We ran r2SCAN on monoclinic RhLaCaGe2 [C2/m, no. 12] and found that its elastic stiffness constant C11 is 75.1 GPa, its elastic stiffness constant C12 is 63.7 GPa, its elastic stiffness constant C13 is 55.4 GPa, its elastic stiffness constant C22 is 118 GPa, its elastic stiffness constant C23 is 59.4 GPa and its elastic stiffness constant C33 is 112 GPa. We ran r2SCAN+rVV10 on orthorhombic BaB2Se6 (001) covered by monoclinic hafnium tritelluride (001) and found that its shortest interfacial contact distance is 3.67 Å and its interface dipole barrier is -0.118 eV. When trigonal Ga2Fe2S5 [P-3m1, no. 164] (-1.2% uniaxial strain along [11-20]) is calculated with r2SCAN+rVV10 (remark: not the ground state), the largest local spin magnetic moment μ_spin is 3.562 μ_B, the ΔE vs. the undeformed cell is 0.327 meV per atom and the σ_uniaxial (tensile > 0) is -1.262 GPa. When orthorhombic NbHf3CN2 [Imm2, no. 44] is calculated with PBEsol, the density of electronic states g(E) within roughly 0.4 eV on either side of the Fermi level is 0.451 states/eV per atom. We ran r2SCAN on a neutral Mg-on-Ni antisite in MgNi [P63/mmc] (36-atom cell) and found that its mean outward displacement of first-shell atoms from the defect site is 0.082 Å and its greatest distance moved by any host atom is 0.142 Å. When monoclinic TaLaBa2O6 [C2/m, no. 12] (at 10 GPa) is calculated with HSE06, the wavenumber of the lowest-lying optical phonon at the Brillouin zone centre (negative if imaginary) is 75.65 cm-1. When the Mg_In defect in CuAu-ordered copper indium disulfide [P-4m2, no. 115] is calculated with r2SCAN with HSE06 band edges, the acceptor level (0/−) above E_v is 0.06 eV and the acceptor level (0/−) below E_c is 1.06 eV. When monoclinic FeHf2Ge [P21/m, no. 11] is calculated with r2SCAN, the maximum ρλ over the transport axes is 45.9 ×10⁻¹⁶ Ω m². We ran PBEsol on ScCuCoGa [F-43m] (on the lattice of ScIrCoGa) and found that its density of electronic states g(E) within roughly 0.2 eV on either side of the Fermi level is 0.752 states/eV per atom, its mean carrier speed at the Fermi energy is 3.735 10⁵ m/s, its largest local spin magnetic moment μ_spin is 0.089 μ_B, its Drude plasma energy ħω_p averaged over directions is 4.610 eV, its direction-averaged resistivity scaling figure of merit (ρ_0λ) is 9.175 10⁻¹⁶ Ω m² and its spin polarisation near the Fermi level is -5.77 %. When NbAs [R3m] (on the lattice of ZrAs) is calculated with HSEsol, the density of electronic states g(E) within roughly 0.2 eV on either side of the Fermi level is 0.802 states/eV per atom and the mean carrier speed at the Fermi energy is 3.563 10⁵ m/s. When monoclinic In5PAs2Sb2 [C2/m, no. 12] (+2.25% shear strain between [001] and [010]) is calculated with r2SCAN, the mean nearest-neighbour (NN) spacing is 2.814 Å, the minimum distance from Sb to its nearest neighbors is 2.955 Å and the longest Sb–X distance (X = first-shell neighbor) is 3.152 Å. When rhombohedral ScAsTe3 [R3m, no. 160] is calculated with HSE06+D3, the magnetic moment per atom is 0.00 μB/atom. We ran r2SCAN on β-Ga2O3 (001) contacted by vanadium diboride and found that its interfacial energy is 2.16 J m-2. When monoclinic RePb2O5 [P2/c, no. 13] is calculated with r2SCAN, the energy above the convex hull is 30 meV per atom, the energy of cohesion is 4.93 eV per atom, the mass density is 9.83 g/cm^3 and the formation energy per atom including spin-orbit coupling is -1.424 eV per atom. We ran r2SCAN on rhombohedral rubidium hexafluoroiridate(V) [R-3m, no. 166] and found that its mass density is 4.97 g/cm^3, its energy above the lowest-energy combination of other phases is -61 meV per atom and its energy of cohesion is 3.79 eV per atom. We ran HSE06+D3 on NaCl-type potassium iodide and found that its bulk modulus B is 15 GPa. Experiment gives it a bulk modulus of 11.9 GPa. When aluminium antimonide is calculated with HSE06, the calculated band-gap energy is 1.79 eV. Measurements on AlSb (F-43m) find a band gap of 1.58 eV (indirect). When electrons in the conduction band of Ruddlesden-Popper Zr3Ba4S10 [I4/mmm, no. 139] is calculated with r2SCAN + SOC (remark: The undoped crystal's own electrons and holes change the coefficient by 10 μV/K or more up to 10¹⁸ per cm³ at 900 K, and the second set's often at heavier doping and lower temperature too. Those values hang on the gap, and on giving electrons and holes the same relaxation time. r2SCAN usually makes a gap too narrow. HSE06 gives these bands a gap of 1.18 eV), the Seebeck coefficient at 900 K and a carrier concentration of 1e+18 cm⁻³ is -368 μV/K, the Seebeck coefficient at 900 K and a carrier concentration of 1e+19 cm⁻³ is -343 μV/K and the Seebeck coefficient at 900 K and a carrier concentration of 1e+20 cm⁻³ is -163 μV/K. When orthorhombic Rb2P3 [Fmmm, no. 69] is calculated with r2SCAN+rVV10, the energy above the convex hull is 0.0 meV per atom, the energy of cohesion is 3.03 eV per atom and the mass density is 2.81 g/cm^3. When holes in rhombohedral SnP2Se3S3 [R3, no. 146] is calculated with r2SCAN + SOC (remark: The undoped crystal's own electrons and holes change the coefficient by 10 μV/K or more up to 10¹⁸ per cm³ at 900 K, and the second set's often at heavier doping and lower temperature too. Those values hang on the gap, and on giving electrons and holes the same relaxation time. r2SCAN usually makes a gap too narrow. HSE06 gives these bands a gap of 1.51 eV), the maximum power factor divided by relaxation time at 300 K is 18 ×10¹⁰ W/(m K² s), the maximum power factor divided by relaxation time at 600 K is 29 ×10¹⁰ W/(m K² s) and the maximum power factor divided by relaxation time at 900 K is 32 ×10¹⁰ W/(m K² s). When hexagonal Ni3YSi2 [P63/mmc, no. 194] is calculated with r2SCAN, the unscreened free-carrier plasma energy ħω_p is 4.97 eV, the smallest principal Drude plasma energy ħω_p is 2.67 eV, the ħω of the lowest plasmon is 16.89 eV, the plasmonic figure of merit −ε′/ε″ at 633 nm is 0.22, the solar absorptance at zero transmittance is 40 % and the daylight transmittance of a 10 nm film is 38 %. We ran r2SCAN+rVV10 on epsilon-molybdic oxide and found that its largest phonon frequency in the Brillouin zone is 1061 cm-1, its highest longitudinal-optic mode frequency at the Brillouin zone centre is 1061 cm-1, its average phonon frequency is 414 cm-1, its Debye temperature from the mean lattice vibrational frequency is 794 K and its E_ZPE is 77.0 meV per atom. Experiment gives MoO3 (Pnma) a Debye temperature of 340 K (calorimetric, specific heat). We ran MACE-MPA-0 (machine-learned potential) on orthorhombic Pt2PdMnO6 [Cmmm, no. 65] (remark: not the ground state) and found that its mean atomic volume is 11.8 Å³/atom. We ran SevenNet-l3i5 (machine-learned potential) on KAgTe [P63/mmc] and found that its elastic stiffness constant C44 is 8.03 GPa, its ν (Hill average) is 0.276, its polycrystalline longitudinal sound velocity is 2.878 km s⁻¹, its polycrystalline shear wave velocity is 1.602 km s⁻¹ and its Debye temperature derived from elastic moduli is 165.2 K. We ran r2SCAN on the V_O^{×} defect in orthorhombic Nb6SrO16 [Amm2, no. 38] (site 4d at 0 0.19 0.59, O-rich) (remark: Another defect let the crystal relax to a form that is 4 meV per atom lower, so the crystal is unstable at 0 K, and these numbers are for the undistorted form) and found that its formation energy before geometry optimization is 6.02 eV and its total magnetic moment change ΔM is 0.0 μ_B. When AgPd2AuF8 [P-1] is calculated with r2SCAN+rVV10, the electron effective mass parallel to the layers is 20 m0, the conduction-band density-of-states effective mass is 15 m0, the N_C (300 K) is 1.5e+21 per cm³, the energy separation to the next conduction band of the same spin is 0.64 eV, the valence-band hole effective mass is 4.6 m0 and the hole mass m_h along the layers is 5.5 m0. We ran HSE12 on a (001) film of ZrTiSn (about 8 Å thick (on the ordered crystal's own axes)) and found that its largest local spin magnetic moment μ_spin is 1.189 μ_B. When Ba3LaBi2O9 [P-3m1] is calculated with r2SCAN, the 6s orbital population per Bi atom (occupied states) is 1.2, the occupied Bi 6s band center relative to the Fermi level is -9.57 eV, the 6p orbital population per Bi atom (occupied states) is 1.2, the occupied Bi 6p band center relative to the Fermi level is -5.15 eV, the 2p orbital population per O atom (occupied states) is 5.0 and the occupied O 2p band center relative to the Fermi level is -3.22 eV. When Lu7TiNb8C16 [P-1] is calculated with r2SCAN, the calculated band-gap energy is 0.00 eV. We ran HSE06 + SOC on holes in trigonal MgBiTeO6 [P-31c, no. 163] and found that its Seebeck coefficient at 900 K and a carrier concentration of 1e+18 cm⁻³ is 9 μV/K, its Seebeck coefficient at 900 K and a carrier concentration of 1e+19 cm⁻³ is 9 μV/K, its Seebeck coefficient at 900 K and a carrier concentration of 1e+20 cm⁻³ is 10 μV/K and its Seebeck coefficient at 900 K and a carrier concentration of 1e+21 cm⁻³ is 14 μV/K. We ran r2SCAN on tetragonal In2ZnMg6 [P42/mnm, no. 136] and found that its EFG V_zz (Zn) is -1.64 ×10²¹ V/m², its Zn quadrupolar asymmetry parameter η_Q is 0.90, its unsigned quadrupole coupling constant (QCC) of Zn is 4.83 MHz, its highest pure quadrupole resonance frequency of zinc is 1.30 MHz, its EFG V_zz (In) is 3.03 ×10²¹ V/m² and its In quadrupolar asymmetry parameter η_Q is 0.12. We ran r2SCAN on the 119Sn Mössbauer resonance in monoclinic Sn2Pd2Ba [C2/m, no. 12] and found that its chemical isomer shift of tin relative to SnO2 or CaSnO3 is 2.00 mm/s, its ΔE_Q(Sn) is -1.21 mm/s, its EFG V_zz (Sn) is 14.6 ×10²¹ V/m² and its Sn quadrupolar asymmetry parameter η_Q is 0.16.